Simulation summary

formula	space group	system	theory	remark	result
Y₂Th₂Cr₈Al₅GeC₆	#38	-	DFT-r2SCAN	-	cell volume per atom 14.3 Å3/atom
Mg₃In₃Sn₂	#47	-	DFT-r2SCAN	-	volume-normalized absorption cross section of a small nanosphere in water (400–700 nm) 6.0 μm²/μm³; volume-normalized absorption cross section of a small nanosphere in water (700–1350 nm) 1.6 μm²/μm³
Ba2MnSbO6	I4/mmm	-	r2SCAN+U	-	Sb 5p PDOS per atom integrated over occupied states 1.1; normalized first moment of the occupied Sb 5p projected density of states about the VBM -5.22 eV; O 2p PDOS per atom integrated over occupied states 5.2; normalized first moment of the occupied O 2p projected density of states about the VBM -2.56 eV
SrSnS2	Cm	-	r2SCAN + spin-orbit coupling	The undoped crystal's own electrons and holes change the coefficient by 10 μV/K or more up to 10¹⁸ per cm³ at 900 K, and the second set's often at heavier doping and lower temperature too. Those values hang on the gap, and on giving electrons and holes the same relaxation time. r2SCAN usually makes a gap too narrow. HSE06 gives these bands a gap of 0.82 eV	undoped σ/τ along the least conducting axis at 300 K 3.7e-06 ×10¹⁸ per Ω m s; undoped σ/τ along the least conducting axis at 600 K 0.0046 ×10¹⁸ per Ω m s; undoped σ/τ along the least conducting axis at 900 K 0.062 ×10¹⁸ per Ω m s
O (oxygen)	#92	under 6 GPa pressure	r2SCAN+D3(BJ)	-	largest atomic spin magnetic moment 0.837 μ_B
HfS₂ (hafnium disulfide)	#166	valence-band holes	r2SCAN + spin-orbit coupling	The undoped crystal's own electrons and holes change the coefficient by 10 μV/K or more up to 10¹⁸ per cm³ at 900 K, and the second set's often at heavier doping and lower temperature too. Those values hang on the gap, and on giving electrons and holes the same relaxation time. r2SCAN usually makes a gap too narrow. HSE06 gives these bands a gap of 1.80 eV	thermoelectric power at 900 K and a carrier density of 1e+18 cm⁻³ 693 μV K⁻¹; thermoelectric power at 900 K and a carrier density of 1e+19 cm⁻³ 516 μV K⁻¹; thermoelectric power at 900 K and a carrier density of 1e+20 cm⁻³ 319 μV K⁻¹; thermoelectric power at 900 K and a carrier density of 1e+21 cm⁻³ 137 μV K⁻¹
POBr₃ (phosphorus oxybromide)	#62	(121) face	r2SCAN+rVV10	-	surface energy 0.13 J/m2
Ca₂CoCuN	#123	-	DFT-r2SCAN	-	magnetic moment per atom 0.00 Bohr magnetons per atom
MgNbRu2	P4/mmm	99Ru Mössbauer spectrum	DFT-r2SCAN	-	δIS (Ru, rel. to Ru metal) -0.17 mm/s; quadrupole coupling eQV_zz at the Ru site -0.30 mm/s; zz component of the Ru electric-field-gradient tensor in its principal axis system -3.90 ×10²¹ V/m²; η of the EFG at Ru 0.00
CaAlSiH	P3m1	-	G0W0 with the Wannier-Mott model (from r2SCAN)	estimated for the indirect exciton, with the direct one at 1.82 eV, and with the binding by the Wannier-Mott model	computed Eg^opt (G0W0+BSE) 1.15 eV
Ca₃Rh₂As₄	#12	-	DFT-HSE06	-	computed bandgap energy 0.00 eV
chalcopyrite copper gallium telluride	-	Teᵢ center, in the growth limit that most favours this defect	r2SCAN+rVV10 with HSE06 band edges	-	formation energy E_f of the defect with charge +2 for a Fermi level at the top of the valence band 2.76 eV; formation energy E_f of the defect with charge +1 for a Fermi level at the top of the valence band 2.52 eV; formation energy E_f of the defect with charge 0 for a Fermi level at the top of the valence band 2.77 eV; formation energy E_f of the defect with charge -2 for a Fermi level at the top of the valence band 5.30 eV
In₂WO₆	#136	valence-band holes	r2SCAN + spin-orbit coupling	-	thermoelectric power at 600 K and a carrier density of 1e+18 cm⁻³ 683 μV K⁻¹; thermoelectric power at 600 K and a carrier density of 1e+19 cm⁻³ 485 μV K⁻¹; thermoelectric power at 600 K and a carrier density of 1e+20 cm⁻³ 290 μV K⁻¹; thermoelectric power at 600 K and a carrier density of 1e+21 cm⁻³ 129 μV K⁻¹
Ga₃AlBP₅	#160	-2.25% uniaxial deformation along [11-20], cell otherwise fixed	DFT-HSE06	-	lowest zone-center optical phonon frequency (negative if imaginary) 63.66 cm^-1
Mn₂OF₃	#63	-	r2SCAN+U	-	spontaneous magnetization 1.46 T
Sc₂Te₃ (001)/BAs (110)	-	-	r2SCAN+rVV10 with HSE06 band edges	-	valence band discontinuity ΔEv (positive if higher in Sc₂Te₃) 0.55 eV; conduction band discontinuity ΔEc (positive if higher in Sc₂Te₃) -0.88 eV
La₂Rh₅Zn₁₂	#166	-	DFT-r2SCAN	-	enthalpy of formation -0.43 eV per atom
SrPtSn	#62	-	r2SCAN+rVV10, harmonic	-	softest cell-doubling zone-boundary phonon in r2SCAN (imaginary frequencies given as negative) 34 cm^-1; highest Γ-point phonon frequency without LO-TO splitting (r2SCAN) 172 cm^-1; min. optical phonon freq. at Γ (DFT-r2SCAN, neg. if imag.) 46 cm^-1; ⟨ωph⟩ (r2SCAN) 108 cm^-1; zero-point energy EZP from r2SCAN phonons 20.2 meV/atom; ω_upper/ω_lower of the lowest phonon gap (r2SCAN+vdW, 1 for no gap) 1
Pd₃Au₂Al	#65	-	DFT-r2SCAN	-	modulus of elasticity in shear 41.1 GPa; Young's modulus E 114 GPa; lateral contraction ratio ν 0.39; calculated density 13.2 g/cm3; K 167 GPa; universal anisotropy index (5G_V/GR + KV/KR − 6) 2.6
TeS₂O₈	#2	-	r2SCAN+rVV10	-	calculated density 3.70 g/cm3; energy above the lowest-energy combination of other phases 6 meV/atom; energy of cohesion 4.09 eV per atom
LaY₂Pd	#123	-	DFT-r2SCAN	-	Pd 4d PDOS per atom integrated over occupied states 9.3; mean energy of the filled palladium 4d states measured from the Fermi level -3.36 eV
AgAu2Fe4	Cmmm	-	PBEsol+DMFT	-	largest screened d-shell local moment in the paramagnetic phase 2.097 μ_B; max. d-shell μ_inst 2.510 μ_B
LaMgSn	#62	-	DFT-r2SCAN	-	average volume of lanthanum atoms by Bader partitioning 27.2 Å³; average volume of magnesium atoms by Bader partitioning 9.3 Å³; average volume of tin atoms by Bader partitioning 48.7 Å³
Bi₂O₂S (bismuth oxysulfide)	#164	(0001) plane strained biaxially by +1%	DFT-r2SCAN	-	computed smallest direct gap 2.280 eV